{"formula": "LuAlO3 (LuAP)", "sg": "#167", "xc": "SevenNet-0 (machine-learned potential)", "conventional cell volume (hexagonal axes, Z = 6) [Å³]": 301.5}
{"formula": "SrGe2 (strontium digermanide)", "sg": "#191", "xc": "DFT (PBE)", "conventional cell volume [Å³]": 81.57, "number of formula units Z": 1}
{"formula": "CoFe2Pt3", "sg": "#10", "xc": "PET-OMat-S (machine-learned potential)", "conventional cell volume (Z = 1) [Å³]": 83.05}
{"formula": "C15 TiCo2", "sg": "Fd-3m", "xc": "EAM (force field)", "conventional cell volume [Å³]": 314.6, "number of atoms in the cell": 24}
{"formula": "In6S7", "sg": "Pmmn", "xc": "r2SCAN meta-GGA", "conventional cell volume [Å³]": 839.5, "number of atoms in the cell": 26}
{"formula": "SrGaSnH", "sg": "P3m1", "xc": "r2SCAN+rVV10", "conventional cell volume [Å³]": 86.88, "number of atoms in the cell": 4}
{"formula": "CuAl2-type Ta2Ni", "sg": "I4/mcm", "xc": "EAM (force field)", "conventional cell volume [Å³]": 185.2, "number of formula units Z": 4}
{"formula": "Au2GaSnSr", "sg": "#44", "xc": "DFT (PBEsol)", "conventional cell volume (Z = 2) [Å³]": 224.6}
{"formula": "BrKO3", "sg": "#160", "xc": "DFT-LDA", "conventional cell volume (hexagonal axes) [Å³]": 227.4, "number of formula units Z": 3, "volume per atom [Å³]": 15.16}
{"formula": "Al3AsInSb3", "sg": "#38", "xc": "r2SCAN meta-GGA", "conventional cell volume [Å³]": 466.5, "number of atoms in the cell": 16, "volume per atom [Å³]": 29.15}
{"formula": "COZr6", "sg": "#163", "xc": "r2SCAN meta-GGA", "conventional cell volume [Å³]": 297.4, "number of formula units Z": 2}
{"formula": "F3NO4Sn3", "sg": "#146", "xc": "DFT (PBEsol)", "conventional cell volume (hexagonal axes) [Å³]": 572.4, "number of formula units Z": 3}